{"compound": "CuAlS₂(101)/ScAl₃N₄(010) [wurtzite (11-20)] heterojunction", "method": "r²SCAN+rVV10 with HSE06 band edges", "valence band lineup (CuAlS₂ measured from ScAl₃N₄) [eV]": 1.39, "conduction band lineup (CuAlS₂ measured from ScAl₃N₄) [eV]": -0.52}
{"compound": "CaO(100)/Si(111) heterojunction, fit 2", "method": "r²SCAN+rVV10 with HSE06 band edges", "valence band lineup (CaO measured from Si) [eV]": -4.15, "conduction band lineup (CaO measured from Si) [eV]": 0.0461}
{"compound": "HgCdTe₂(100) [zincblende (110)]/InSb(110) heterojunction, fit 2", "method": "r²SCAN+rVV10 with HSE06 band edges", "remark": "not checked against measurements", "valence band lineup (HgCdTe₂ measured from InSb) [eV]": -0.45, "conduction band lineup (HgCdTe₂ measured from InSb) [eV]": -0.11}
{"compound": "I4/mmm Ba3In2O6(001) on P-4m2 AlInP2(100) [zincblende (110)]", "method": "r²SCAN+rVV10 with HSE06 band edges", "valence band lineup (Ba₃In₂O₆ measured from AlInP₂) [eV]": -0.872, "conduction band lineup (Ba₃In₂O₆ measured from AlInP₂) [eV]": -0.943}
{"compound": "Cs₂HgO₂(001)/Ge(100) heterojunction", "method": "r²SCAN+rVV10 with HSE06 band edges", "valence band lineup (Cs₂HgO₂ measured from Ge) [eV]": -0.721, "conduction band lineup (Cs₂HgO₂ measured from Ge) [eV]": 2.02}
{"compound": "R-3m RbLaSe2(0001) on P-3m1 SrMg2As2(0001)", "method": "r²SCAN+rVV10 with HSE06 band edges", "valence band lineup (RbLaSe₂ measured from SrMg₂As₂) [eV]": -0.967, "conduction band lineup (RbLaSe₂ measured from SrMg₂As₂) [eV]": 0.0451}
{"compound": "CuGaSe₂(110)/SrTiO₃(110) heterojunction", "method": "r²SCAN+rVV10 with HSE06 band edges", "valence band lineup (CuGaSe₂ measured from SrTiO₃) [eV]": 2.69, "conduction band lineup (CuGaSe₂ measured from SrTiO₃) [eV]": 0.716}
{"compound": "Ca₃SiO(100)/CaF₂(110) heterojunction", "method": "r²SCAN+rVV10 with HSE06 band edges", "valence band lineup (Ca₃SiO measured from CaF₂) [eV]": 7.71, "conduction band lineup (Ca₃SiO measured from CaF₂) [eV]": -1.23}
{"compound": "Pn-3m Ag2O(100) on R-3m KLaTe2(10-14)", "method": "r²SCAN+rVV10 with HSE06 band edges", "valence band lineup (Ag₂O measured from KLaTe₂) [eV]": -0.69, "conduction band lineup (Ag₂O measured from KLaTe₂) [eV]": -1.62}
{"compound": "hexagonal BN(0001)/ErNiSb(110) heterojunction", "method": "r²SCAN+rVV10 with HSE06 band edges", "remark": "4f levels left out", "valence band lineup (BN measured from ErNiSb) [eV]": -3.66, "conduction band lineup (BN measured from ErNiSb) [eV]": 1.46}
{"compound": "P63/mmc MoS2(0001) on I41/a SrMoO4(101)", "method": "r²SCAN+rVV10 with HSE06 band edges", "valence band lineup (MoS₂ measured from SrMoO₄) [eV]": 1.09, "conduction band lineup (MoS₂ measured from SrMoO₄) [eV]": -2.64}
{"compound": "P-43n Ag3PO4(100) on Fd-3m Si(100)", "method": "r²SCAN+rVV10 with HSE06 band edges", "valence band lineup (Ag₃PO₄ measured from Si) [eV]": -1.25, "conduction band lineup (Ag₃PO₄ measured from Si) [eV]": -0.596}